Simulation summary

According to DFT-r2SCAN, hexagonal BaNi3Si2 (P6_3/mmc) has a resistivity × MFP, worst axis of 74.9 ×10⁻¹⁶ Ω m².

According to DFT-PBEsol, tetragonal PtF4 (I4_1md) (under uniaxial strain of +1.5% in the [110] direction, other dimensions fixed) (remark: doubtful: the cell may not be fully relaxed) has a m_e* of 3.86 m₀.

According to DFT-r2SCAN, monoclinic KPt2Ge2 (C2/c) has an atomic volume of 22.8 Å³/atom.

At the r2SCAN with spin–orbit coupling level, cubic In3AlSb4 (P-43m) (remark: The undoped crystal's own electrons and holes change the coefficient by 10 μV/K or more up to 10¹⁸ per cm³ at 600 K and up to 10¹⁹ at 900 K, and the second set's often at heavier doping and lower temperature too. Those values, of which some even have their sign reversed, hang on the gap, and on giving electrons and holes the same relaxation time. r2SCAN usually makes a gap too narrow. HSE06 gives these bands a gap of 0.60 eV) shows an intrinsic carrier density at room temperature of 7.2e+14 cm^-3, an intrinsic carrier density at 600 K of 1e+17 cm^-3 and an intrinsic carrier density at 900 K of 8.9e+17 cm^-3.